First-principles data

Ta3Au7Cd6 (P4/mmm, tetragonal) | r²SCAN+rVV10 | lowest plasma frequency ω_p along any direction 2.63 eV | maximum directional plasma frequency ω_p,max 6.26 eV | r.m.s. velocity on the Fermi surface 7.84 10⁵ m/s | resistivity × mean free path (ρλ) 14.4 10⁻¹⁶ Ω m² | minimum ρλ over the transport axes 10.6 10⁻¹⁶ Ω m² | highest ρλ among the transport axes 50.1 10⁻¹⁶ Ω m²
NbW (Cmme, orthorhombic) | r2SCAN | lowest plasma frequency ω_p along any direction 6.15 eV | maximum directional plasma frequency ω_p,max 7.93 eV | r.m.s. velocity on the Fermi surface 7.45 10⁵ m/s | resistivity × mean free path (ρλ) 7.7 10⁻¹⁶ Ω m² | minimum ρλ over the transport axes 6.1 10⁻¹⁶ Ω m² | highest ρλ among the transport axes 11.1 10⁻¹⁶ Ω m²
Ni3InSnS2 (R-3m, rhombohedral) | r2SCAN | lowest plasma frequency ω_p along any direction 2.48 eV | maximum directional plasma frequency ω_p,max 4.36 eV | r.m.s. velocity on the Fermi surface 4.64 10⁵ m/s | resistivity × mean free path (ρλ) 16.0 10⁻¹⁶ Ω m² | minimum ρλ over the transport axes 12.6 10⁻¹⁶ Ω m² | highest ρλ among the transport axes 35.7 10⁻¹⁶ Ω m²
Zr2Rh (P6222, hexagonal) | PBEsol | lowest plasma frequency ω_p along any direction 1.63 eV | maximum directional plasma frequency ω_p,max 2.01 eV | r.m.s. velocity on the Fermi surface 1.48 10⁵ m/s | resistivity × mean free path (ρλ) 25.6 10⁻¹⁶ Ω m² | minimum ρλ over the transport axes 20.1 10⁻¹⁶ Ω m² | highest ρλ among the transport axes 29.7 10⁻¹⁶ Ω m²